Calculated properties

| crystal | space group | system | theory | remark | result |
|---|---|---|---|---|---|
| Mn3F10 | P-1 | - | DFT-HSE06 | - | calculated least direct gap 1.74 eV |
| Bi2SnHg | Pmmn | - | DFT-HSE06 | - | calculated band gap 0.00 eV |
| NpHgTlBr6 | P312 | - | r²SCAN+rVV10 shifted to the HSE06 gap | - | refractive index at 589 nm (across c) 2.29; refractive index at 589 nm (along c) 2.96 |
| cubic CaCsBr3 | - | - | DFT-HSE06 | - | electronic permittivity 2.87; refractive index 1.69; birefringence 0.000; reflectance below the gap 0.066; electronic polarisability 16.6 Å³ per formula unit |
| Au2RbSbSe4 | I222 | - | r²SCAN+rVV10 | - | quadrupole coupling size (Sb) 19.8 MHz; highest NQR line (Sb) 5.62 MHz; field gradient Vzz (Se) 39.5 ×10²¹ V/m²; field gradient's asymmetry (Se) 0.93 |
| NiPdSi2 | Pmc21 | - | DFT-r2SCAN | - | resistivity times mean free path along worst axis 19.7 ×10⁻¹⁶ Ω m² |
| Ti5Cr | Cmmm | - | DFT-r2SCAN | - | volume 16.2 Å³/atom |
| CuAu-I ordered InGaAs2 | P-4m2 | Si on Ga's site next to a vacancy of In, an ordered alloy | DFT-HSE06 | Si_Ga–v_In can rearrange into a lower defect; shallow levels aren't counted | highest stable charge 0 e |
| NiTaAs | Pnma | mobile holes (h⁺) | r²SCAN+SOC | The undoped crystal's own electrons and holes change the coefficient by 10 μV/K or more up to 10²¹ per cm³ at 300 K, up to 10²¹ at 600 K and up to 10²¹ at 900 K, and the second set's often at heavier doping and lower temperature too. Those values hang on the overlap, and on giving electrons and holes the same relaxation time. r2SCAN can close a real gap. HSE06 gives these bands no gap | highest power factor over relaxation time (300 K) 22 ×10¹⁰ W/(m K² s); highest power factor over relaxation time (600 K) 41 ×10¹⁰ W/(m K² s); highest power factor over relaxation time (900 K) 31 ×10¹⁰ W/(m K² s) |
| monoclinic ZrO2 | P21/c | Ca on Zr's site next to a vacancy of O | DFT-HSE06 | the host may rearrange around Ca_Zr–v_O(+2); a lower state of Ca_Zr–v_O(+2) may be missing; the host may rearrange around Ca_Zr(0) | binding energy (positive if they attract) (Fermi level at the host's own trapped hole's level) 0.86 eV |
| Zn2Pd2Mg | C2/m | - | DFT-r2SCAN | - | interband ε2 (3 eV) 6.9; interband ε2 (5 eV) 5.8 |
| GaTiZr | P4/nmm | - | DFT-r2SCAN | - | bulk modulus 119 GPa |
| Sr2SiO4 | Fddd | electrons in the conduction band | r²SCAN+SOC | - | highest power factor over relaxation time (300 K) 2.8 ×10¹⁰ W/(m K² s); highest power factor over relaxation time (600 K) 7.6 ×10¹⁰ W/(m K² s); highest power factor over relaxation time (900 K) 14 ×10¹⁰ W/(m K² s) |
| Nb3B3C | Cmcm | isolated Cu solute atom | DFT-r2SCAN | it replaces B; with a chemical potential of -0.56 eV for the replaced atom | heat of solution from its element 1.45 eV |
| P63/mmc Tc(0001) on I-42d ZnSnP2(110), fit 2 | - | - | r²SCAN+rVV10 | this method failed a lab check: work of separation | work of separation 2.71 J/m² |
| HgMgS2 | Cm | - | DFT-r2SCAN | without LO-TO splitting | highest zone-center phonon 350 cm-1 |